According to r2SCAN, Au2Li3I5 (#20) has a density of 5.05 g/cm³, an energy above competing phases of 17 meV/atom and a cohesive energy of 2.64 eV/atom. According to PBEsol, NbTaC2 (R-3m) has a density of 11.25 g/cm³, a mean distance to the nearest neighbour of 2.219 Å, a lattice constant a of 3.143 Å, a lattice constant c of 15.41 Å and a mean distance from the Nb site to its 6 nearest neighbours of 2.232 Å. According to PBEsol, hexagonal NiSe (#194) has a density of 7.770 g/cm³, a mean distance to the nearest neighbour of 2.463 Å, a lattice constant a of 3.651 Å, a lattice constant c of 5.098 Å and a mean distance from the Se site to its 6 nearest neighbours of 2.463 Å. In experiments on it, the density is 7.2 g/cm³ (hexagonal, 298 K) and a = 3.661, c = 5.356 Å (NiAs type (β), 293 K, Ni-rich phase boundary, cooled from 550 °C, X-ray powder diffraction). According to r2SCAN, RbBiF6 (P63/mmc) has a density of 3.08 g/cm³, an energy above competing phases of 34 meV/atom and a cohesive energy of 3.37 eV/atom. At the r2SCAN level, BeCaSi (#187) shows a density of 2.24 g/cm³, an energy above competing phases of 51 meV/atom, a cohesive energy of 3.89 eV/atom and a states at Fermi level of 0.35 per eV per atom. According to r2SCAN+U, MgMnB2O6 (#148) has a density of 3.75 g/cm³. According to PBE, TiBeN2 (#156) has a density of 3.94 g/cm³ and a cohesive energy of 6.10 eV/atom. At the PBE level, FePS (P213) shows a density of 4.77 g/cm³, an energy above competing phases of 183 meV/atom, a cohesive energy of 4.20 eV/atom and a states at Fermi level of 0.59 per eV per atom. Experiment gives FePS (arsenopyrite type, P21/c) a density of 4.84 g/cm³ (298 K, X-ray density). According to r2SCAN, Ba (#229) has a density of 3.51 g/cm³ and an energy above competing phases of 0 meV/atom. Experimentally, it has a density of 3.62 g/cm³ (cubic). According to r2SCAN, CrCoO4 (#82) has a density of 2.45 g/cm³ and a cohesive energy of 4.84 eV/atom. In experiments on CrCoO4 (phase not stated), the density is 4 g/cm³ (298 K). At the r2SCAN level, Ag2InGaSe4 (I-4) (3 + 3 superlattice) shows a density of 5.616 g/cm³, a mean distance to the nearest neighbour of 2.534 Å, a lattice constant a of 6.078 Å, a lattice constant c of 34.39 Å, a mean distance from In to its 4 nearest neighbours of 2.604 Å and a mean distance from Ga to its 4 nearest neighbours of 2.427 Å. At the r2SCAN level, V2CaO6 (#12) shows a density of 3.57 g/cm³ and a cohesive energy of 5.97 eV/atom.